Q: What does r²SCAN+rVV10 give for C15H9Br3N2O4S in No. 2?
A: The hole mass (at 12° from [101]) is 2.4 m_e, the hole mass (at 17° from [110]) is 9.2 m_e and the hole mass (at 21° from [1−1−1]) is 18 m_e.

Q: What does DD-RSH-CAM give for strontium replacing indium (Sr_In) in Ga1 In1 O4 Zn1 in No. 160 (remark: further charges may be stable)?
A: The zero phonon line (electron capture at charge 0) is 2.81 eV, the relaxation energy (electron capture at charge 0) is 1.21 eV, the mean phonon energy (electron capture at charge 0) is 43 meV, the lower bound on the Huang Rhys factor (electron capture at charge 0) is 28.0, the classical barrier to nonradiative capture (electron capture at charge 0) is 0.53 eV and the emission peak if radiative (electron capture at charge 0) is 1.60 eV.

Task: estimate the PBEsol+DMFT result for O1 Sc2 Ti1 in No. 194.
Answer: largest lasting moment of a d shell in the paramagnet 0.198 μB, largest instantaneous moment of a d shell 1.679 μB and mass enhancement of the quasiparticles 1.113

Q: What does r2SCAN meta-GGA give for Ge2 Si1 Sr2 in No. 71?
A: The calculated band gap is 0.0 eV.